{"compound": "Ni2CuAl", "space_group": "No. 123", "method": "EAM (force field)", "remark": "doubtful: it relaxed to a cell whose proportions differ from the given one's by over 8%", "cell volume [Å³]": 49.84, "number of atoms in the cell": 4}
{"compound": "In3AlP2As2", "space_group": "No. 160", "method": "r²SCAN+D4", "cell volume (hexagonal axes) [Å³]": 609.8, "number of formula units Z": 3, "volume per atom [Å³]": 25.41}
{"compound": "LiGa3As2Te2", "space_group": "P-4m2", "method": "r2SCAN meta-GGA", "cell volume (8 atoms) [Å³]": 207.9}
{"compound": "ArCuSe", "space_group": "No. 129", "method": "r²SCAN+D4", "cell volume [Å³]": 155.8, "number of formula units Z": 2}
{"compound": "LiY2AuO2Te2", "space_group": "No. 115", "method": "PET-OMat-S (machine-learned potential)", "cell volume (Z = 1) [Å³]": 161.6, "volume per atom [Å³]": 20.20}
{"compound": "SrAu2In2", "space_group": "No. 139", "method": "r2SCAN meta-GGA", "cell volume (10 atoms) [Å³]": 248.5}
{"compound": "SrB4O7 (strontium tetraborate)", "space_group": "No. 31", "method": "LAK", "cell volume [Å³]": 204.0, "number of formula units Z": 2}
{"compound": "SmAgPb", "space_group": "No. 186", "method": "SevenNet-l3i5 (machine-learned potential)", "cell volume [Å³]": 157.4, "number of formula units Z": 2}
{"compound": "gamma-copper(I) iodide", "space_group": "No. 216", "method": "DFT (PBE)", "cell volume [Å³]": 224.7, "number of formula units Z": 4}
{"compound": "Ag3IrCl2F6", "space_group": "No. 12", "method": "r2SCAN meta-GGA", "cell volume (Z = 2) [Å³]": 403.2}
{"compound": "GaRhCl6", "space_group": "No. 5", "method": "r²SCAN+rVV10", "cell volume (Z = 2) [Å³]": 357.1, "volume per atom [Å³]": 22.32}
{"compound": "Cs2PtBr4Cl2", "space_group": "No. 139", "method": "r²SCAN+rVV10", "cell volume (Z = 2) [Å³]": 571.0, "volume per atom [Å³]": 31.72}
{"compound": "Ta2PdSb3", "space_group": "P-4m2", "method": "HISS", "cell volume [Å³]": 119.4, "number of atoms in the cell": 6, "volume per atom [Å³]": 19.91}
{"compound": "paraelectric lithium tantalate", "method": "MACE-MPA-0+D3(BJ) (machine-learned potential)", "cell volume (hexagonal axes) [Å³]": 321.7, "number of formula units Z": 6, "volume per atom [Å³]": 10.72}
{"compound": "RuV2O7", "space_group": "No. 15", "method": "r²SCAN+rVV10", "cell volume (Z = 4) [Å³]": 406.8}
{"compound": "Al2VO4", "space_group": "No. 74", "method": "r2SCAN meta-GGA", "cell volume [Å³]": 267.4, "number of atoms in the cell": 28}
{"compound": "Mo2Co3Rh3", "space_group": "No. 38", "method": "r2SCAN meta-GGA", "cell volume (Z = 2) [Å³]": 207.7}
{"compound": "CdCN2 (cadmium cyanamide)", "space_group": "No. 119", "method": "r2SCAN meta-GGA", "cell volume [Å³]": 133.8, "number of atoms in the cell": 8}
{"compound": "BaAl2S4 (barium thioaluminate)", "space_group": "No. 66", "method": "vdW-DF2", "cell volume [Å³]": 769.2, "number of formula units Z": 4, "volume per atom [Å³]": 27.47}
{"compound": "Fe5Mn6Ge", "space_group": "No. 71", "method": "r2SCAN meta-GGA", "cell volume [Å³]": 323.8, "number of formula units Z": 2}
{"compound": "PbCu2SiS4", "space_group": "No. 9", "method": "r2SCAN meta-GGA", "cell volume [Å³]": 664.6, "number of formula units Z": 4}
{"compound": "rock-salt aluminum phosphide", "method": "PET-OMat-S (machine-learned potential)", "cell volume (8 atoms) [Å³]": 129.8}
{"compound": "CaCo2Si2N", "space_group": "I4/mmm", "method": "DFT (PBEsol)", "cell volume (Z = 2) [Å³]": 160.7}
{"compound": "Sc3PS3", "space_group": "Pm-3m", "method": "r²SCAN+rVV10", "cell volume (Z = 1) [Å³]": 139.6}
{"compound": "MgRhNiIn", "space_group": "No. 216", "method": "r²SCAN+rVV10", "cell volume [Å³]": 237.9, "number of atoms in the cell": 16}
{"compound": "Ca2WAl", "space_group": "Pmma", "method": "r2SCAN meta-GGA", "cell volume (Z = 20) [Å³]": 2347, "volume per atom [Å³]": 29.34}
{"compound": "C16H11BrO", "space_group": "No. 1", "method": "r²SCAN+rVV10+SOC", "cell volume (29 atoms) [Å³]": 293.4}
{"compound": "BaCa4Bi2O2", "space_group": "Pmm2", "method": "MS1", "cell volume (9 atoms) [Å³]": 241.8, "volume per atom [Å³]": 26.86}
{"compound": "LaPdCdCu", "space_group": "No. 216", "method": "DFT (PBE)", "cell volume [Å³]": 340.3, "number of atoms in the cell": 16}
{"compound": "In8Se", "space_group": "No. 139", "method": "HSE06+D3", "cell volume (18 atoms) [Å³]": 443.3}
{"compound": "Li2TaSbO6", "space_group": "No. 148", "method": "DFT (PBEsol)", "cell volume (hexagonal axes, Z = 3) [Å³]": 317.3}
{"compound": "CrTi2V3(PO4)6", "space_group": "No. 1", "method": "r²SCAN+U", "cell volume (36 atoms) [Å³]": 430.2}